Simulation summary

| Formula | Symmetry | Case | Theory | Remark | Net spin moment of the cell [μB] | Largest spin moment on one atom [μB] |
|---|---|---|---|---|---|---|
| BiGa2Sb | P-4m2, tetragonal | neutral Bi monovacancy (V_Bi), calculated in a cell of 32 atoms | r2SCAN+D3(BJ) | doubtful | 0.003 | 0.000 |